Simulation summary

NbRuRhGa in #216
functional: PBEsol+DMFT
electronic heat capacity coefficient γ: 12.516 mJ/(mol K²)

VFeIrNi in #47, +1% (001) biaxial strain
functional: PBEsol+DMFT
electronic heat capacity coefficient γ: 17.232 mJ/(mol K²)

(110) TiPd4 surface in #87, 4.4 Å thick film
functional: PBEsol+DMFT
electronic heat capacity coefficient γ: 17.525 mJ/(mol K²)

Co2N in Pnnm, +3.6% shear strain between [010] and [100]
functional: PBEsol+DMFT
electronic heat capacity coefficient γ: 14.688 mJ/(mol K²)

D1a WNi4
functional: PBEsol+DMFT
electronic heat capacity coefficient γ: 13.740 mJ/(mol K²)

V4CN in #12
functional: PBEsol+DMFT
electronic heat capacity coefficient γ: 9.990 mJ/(mol K²)

TiZr2Zn3 in #123
functional: PBEsol+DMFT
electronic heat capacity coefficient γ: 2.970 mJ/(mol K²)

TaIr2Co in #40
functional: PBEsol+DMFT
electronic heat capacity coefficient γ: 6.396 mJ/(mol K²)

Co6Al in #148, at 6 GPa
functional: PBEsol+DMFT
electronic heat capacity coefficient γ: 224.42 mJ/(mol K²)

Ni6InSb in #187
functional: PBEsol+DMFT
electronic heat capacity coefficient γ: 16.016 mJ/(mol K²)

Nb2Co3Al in #65
functional: PBEsol+DMFT
electronic heat capacity coefficient γ: 21.072 mJ/(mol K²)

Zr2MoGe2 in P4/mbm, +1% biaxial strain in the (100) plane
functional: PBEsol+DMFT
electronic heat capacity coefficient γ: 3.625 mJ/(mol K²)

NdNi2P2 in I4/mmm
functional: PBEsol+DMFT
electronic heat capacity coefficient γ: 4.490 mJ/(mol K²)

Zr2CoNi in #11, at 12 GPa
functional: PBEsol+DMFT
electronic heat capacity coefficient γ: 8.672 mJ/(mol K²)

TiCrN in P4/nmm, (100) surface, 7.3 Å film
functional: PBEsol+DMFT
electronic heat capacity coefficient γ: 17.301 mJ/(mol K²)

Ti3InO in #221
functional: PBEsol+DMFT
electronic heat capacity coefficient γ: 32.930 mJ/(mol K²)